{"compound": "Ti3RuPd4", "space_group": "P4/mmm", "method": "r2SCAN", "Ru-site V_zz [×10²¹ V/m²]": -4.59, "EFG asymmetry (Ru)": 0.00, "Ru quadrupolar coupling magnitude [MHz]": 51.1, "maximum ruthenium nuclear quadrupole resonance (NQR) frequency [MHz]": 15.3}
{"compound": "BaRh2Sn2", "space_group": "I4/mmm", "method": "r2SCAN", "Sn-site V_zz [×10²¹ V/m²]": 8.63, "EFG asymmetry (Sn)": 0.00}
{"compound": "ordered Rb1.5Na0.5Te", "space_group": "Ibam", "method": "r2SCAN+rVV10", "Na-site V_zz [×10²¹ V/m²]": 0.23, "EFG asymmetry (Na)": 0.75, "Na quadrupolar coupling magnitude [MHz]": 0.585, "maximum sodium nuclear quadrupole resonance (NQR) frequency [MHz]": 0.318, "Te-site V_zz [×10²¹ V/m²]": 6.68, "EFG asymmetry (Te)": 0.65}
{"compound": "TmPt2B", "space_group": "P6222", "method": "r2SCAN", "B-site V_zz [×10²¹ V/m²]": 1.11, "B quadrupolar coupling magnitude [MHz]": 1.09, "maximum boron nuclear quadrupole resonance (NQR) frequency [MHz]": 0.549}
{"compound": "MnFe2Ni", "space_group": "I4/mmm", "method": "r2SCAN", "Ni-site V_zz [×10²¹ V/m²]": -2.35, "EFG asymmetry (Ni)": 0.00, "Ni quadrupolar coupling magnitude [MHz]": 9.22, "maximum nickel nuclear quadrupole resonance (NQR) frequency [MHz]": 4.61}
{"compound": "Ga(NH3)F3", "space_group": "Aem2", "method": "r2SCAN+rVV10", "Ga-site V_zz [×10²¹ V/m²]": -10.2, "EFG asymmetry (Ga)": 0.02, "Ga quadrupolar coupling magnitude [MHz]": 42.0, "maximum gallium nuclear quadrupole resonance (NQR) frequency [MHz]": 21.0, "N-site V_zz [×10²¹ V/m²]": -3.38, "EFG asymmetry (N)": 0.04}
{"compound": "CsYSeS", "space_group": "P63mc", "method": "r2SCAN+rVV10", "Cs-site V_zz [×10²¹ V/m²]": -16.8, "EFG asymmetry (Cs)": 0.00, "Cs quadrupolar coupling magnitude [MHz]": 1.39, "maximum cesium nuclear quadrupole resonance (NQR) frequency [MHz]": 0.299, "Y-site V_zz [×10²¹ V/m²]": 1.99, "EFG asymmetry (Y)": 0.00}
{"compound": "Sr2V3O8", "space_group": "C2/m", "method": "r2SCAN+U", "Sr-site V_zz [×10²¹ V/m²]": -8.62, "EFG asymmetry (Sr)": 0.25, "Sr quadrupolar coupling magnitude [MHz]": 63.6, "maximum strontium nuclear quadrupole resonance (NQR) frequency [MHz]": 10.5}
{"compound": "Ni5SbP", "space_group": "P4/mmm", "method": "r2SCAN", "Sb-site V_zz [×10²¹ V/m²]": 0.71, "EFG asymmetry (Sb)": 0.00, "Sb quadrupolar coupling magnitude [MHz]": 9.34, "maximum antimony nuclear quadrupole resonance (NQR) frequency [MHz]": 2.80, "P-site V_zz [×10²¹ V/m²]": 2.08, "EFG asymmetry (P)": 0.00}
{"compound": "CaAg6In6", "space_group": "Immm", "method": "r2SCAN", "Ca-site V_zz [×10²¹ V/m²]": -0.39, "EFG asymmetry (Ca)": 0.20, "Ca quadrupolar coupling magnitude [MHz]": 0.388, "maximum calcium nuclear quadrupole resonance (NQR) frequency [MHz]": 0.083}
{"compound": "ZrNi5Si2", "space_group": "Immm", "method": "r2SCAN", "Zr-site V_zz [×10²¹ V/m²]": -5.40, "EFG asymmetry (Zr)": 0.62, "Zr quadrupolar coupling magnitude [MHz]": 23.0, "maximum zirconium nuclear quadrupole resonance (NQR) frequency [MHz]": 6.47, "Si-site V_zz [×10²¹ V/m²]": 2.24, "EFG asymmetry (Si)": 0.09}
{"compound": "Y3MnO7", "space_group": "C2221", "method": "r2SCAN+U", "Mn-site V_zz [×10²¹ V/m²]": 3.50, "EFG asymmetry (Mn)": 0.87, "Mn quadrupolar coupling magnitude [MHz]": 27.9, "maximum manganese nuclear quadrupole resonance (NQR) frequency [MHz]": 7.54}
{"compound": "CdAs2", "space_group": "Pna21", "method": "r2SCAN+rVV10", "Cd-site V_zz [×10²¹ V/m²]": -4.79, "EFG asymmetry (Cd)": 0.91}
{"compound": "Rh3InSnS2", "space_group": "R-3m", "method": "r2SCAN", "Rh-site V_zz [×10²¹ V/m²]": 2.17, "EFG asymmetry (Rh)": 0.05, "In-site V_zz [×10²¹ V/m²]": 18.7, "EFG asymmetry (In)": 0.00, "In quadrupolar coupling magnitude [MHz]": 349, "maximum indium nuclear quadrupole resonance (NQR) frequency [MHz]": 58.1}
{"compound": "CaPtP", "space_group": "I41md", "method": "r2SCAN", "Ca-site V_zz [×10²¹ V/m²]": -0.23, "EFG asymmetry (Ca)": 0.18, "Ca quadrupolar coupling magnitude [MHz]": 0.226, "maximum calcium nuclear quadrupole resonance (NQR) frequency [MHz]": 0.048, "P-site V_zz [×10²¹ V/m²]": -1.98, "EFG asymmetry (P)": 0.39}
{"compound": "Rh8SnSb2", "space_group": "Immm", "method": "r2SCAN", "Sn-site V_zz [×10²¹ V/m²]": -3.36, "EFG asymmetry (Sn)": 0.32, "Sb-site V_zz [×10²¹ V/m²]": -7.26, "EFG asymmetry (Sb)": 0.45, "Sb quadrupolar coupling magnitude [MHz]": 95.3, "maximum antimony nuclear quadrupole resonance (NQR) frequency [MHz]": 27.6}
{"compound": "Rh4Pt3Cu", "space_group": "C2/m", "method": "r2SCAN", "Cu-site V_zz [×10²¹ V/m²]": 1.11, "EFG asymmetry (Cu)": 0.44, "Cu quadrupolar coupling magnitude [MHz]": 5.90, "maximum copper nuclear quadrupole resonance (NQR) frequency [MHz]": 3.04}
{"compound": "Mn3FeTe6", "space_group": "R3", "method": "r2SCAN", "Fe-site V_zz [×10²¹ V/m²]": 2.41, "EFG asymmetry (Fe)": 0.00}
{"compound": "Na4MnSn3S8", "space_group": "R-3m", "method": "r2SCAN", "Mn-site V_zz [×10²¹ V/m²]": 0.51, "EFG asymmetry (Mn)": 0.00, "Mn quadrupolar coupling magnitude [MHz]": 4.05, "maximum manganese nuclear quadrupole resonance (NQR) frequency [MHz]": 1.22, "Sn-site V_zz [×10²¹ V/m²]": 4.17, "EFG asymmetry (Sn)": 0.21}
{"compound": "ordered Zr0.5Ti0.5Pd7", "space_group": "P4/mmm", "method": "r2SCAN", "Zr-site V_zz [×10²¹ V/m²]": -1.18, "EFG asymmetry (Zr)": 0.00, "Zr quadrupolar coupling magnitude [MHz]": 5.01, "maximum zirconium nuclear quadrupole resonance (NQR) frequency [MHz]": 1.50, "Ti-site V_zz [×10²¹ V/m²]": -1.38, "EFG asymmetry (Ti)": 0.00}
{"compound": "Pt2SbTe2", "space_group": "P63/mmc", "method": "r2SCAN+rVV10", "Sb-site V_zz [×10²¹ V/m²]": 11.5, "EFG asymmetry (Sb)": 0.00, "Sb quadrupolar coupling magnitude [MHz]": 151, "maximum antimony nuclear quadrupole resonance (NQR) frequency [MHz]": 45.4, "Te-site V_zz [×10²¹ V/m²]": -4.54, "EFG asymmetry (Te)": 0.00}
{"compound": "HfCoSi3", "space_group": "Cmmm", "method": "r2SCAN", "Hf-site V_zz [×10²¹ V/m²]": 7.22, "EFG asymmetry (Hf)": 0.40, "Hf quadrupolar coupling magnitude [MHz]": 588, "maximum hafnium nuclear quadrupole resonance (NQR) frequency [MHz]": 124, "Co-site V_zz [×10²¹ V/m²]": -1.46, "EFG asymmetry (Co)": 0.42}
{"compound": "Ir3Si2", "space_group": "P-3m1", "method": "r2SCAN", "Si-site V_zz [×10²¹ V/m²]": 2.37, "EFG asymmetry (Si)": 0.00}
{"compound": "Ba2Al7Si", "space_group": "P-4m2", "method": "r2SCAN", "Ba-site V_zz [×10²¹ V/m²]": 2.26, "EFG asymmetry (Ba)": 0.72, "Ba quadrupolar coupling magnitude [MHz]": 12.9, "maximum barium nuclear quadrupole resonance (NQR) frequency [MHz]": 6.97, "Si-site V_zz [×10²¹ V/m²]": -4.14, "EFG asymmetry (Si)": 0.00}
{"compound": "ordered Ga0.5Al0.5O", "space_group": "R-3m", "method": "r2SCAN", "O-site V_zz [×10²¹ V/m²]": 2.91, "EFG asymmetry (O)": 0.00, "O quadrupolar coupling magnitude [MHz]": 1.80, "maximum oxygen nuclear quadrupole resonance (NQR) frequency [MHz]": 0.540}
{"compound": "La2Pt9Ga", "space_group": "Cmmm", "method": "r2SCAN", "La-site V_zz [×10²¹ V/m²]": 15.4, "EFG asymmetry (La)": 0.19, "La quadrupolar coupling magnitude [MHz]": 76.8, "maximum lanthanum nuclear quadrupole resonance (NQR) frequency [MHz]": 16.4, "Ga-site V_zz [×10²¹ V/m²]": 8.93, "EFG asymmetry (Ga)": 0.42}
{"compound": "Mn4RhS8", "space_group": "C2/m", "method": "r2SCAN", "Rh-site V_zz [×10²¹ V/m²]": -1.78, "EFG asymmetry (Rh)": 0.91}
{"compound": "berthierite (FeSb2S4)", "method": "r2SCAN", "Fe-site V_zz [×10²¹ V/m²]": 17.1, "EFG asymmetry (Fe)": 0.02}
{"compound": "BaRh2In5", "space_group": "Immm", "method": "r2SCAN", "Ba-site V_zz [×10²¹ V/m²]": 8.08, "EFG asymmetry (Ba)": 0.00, "Ba quadrupolar coupling magnitude [MHz]": 46.1, "maximum barium nuclear quadrupole resonance (NQR) frequency [MHz]": 23.1, "Rh-site V_zz [×10²¹ V/m²]": -1.94, "EFG asymmetry (Rh)": 0.48}
{"compound": "Ra4CaCu2O6(CO3)", "space_group": "Amm2", "method": "r2SCAN+U", "C-site V_zz [×10²¹ V/m²]": 3.11, "EFG asymmetry (C)": 0.00}
{"compound": "BaPd2In9", "space_group": "P6/mmm", "method": "r2SCAN", "Ba-site V_zz [×10²¹ V/m²]": 0.67, "EFG asymmetry (Ba)": 0.00, "Ba quadrupolar coupling magnitude [MHz]": 3.79, "maximum barium nuclear quadrupole resonance (NQR) frequency [MHz]": 1.90, "Pd-site V_zz [×10²¹ V/m²]": -0.48, "EFG asymmetry (Pd)": 0.00}
{"compound": "MnRh6Zn5", "space_group": "Cmmm", "method": "r2SCAN", "Mn-site V_zz [×10²¹ V/m²]": -0.15, "EFG asymmetry (Mn)": 0.77, "Mn quadrupolar coupling magnitude [MHz]": 1.20, "maximum manganese nuclear quadrupole resonance (NQR) frequency [MHz]": 0.330}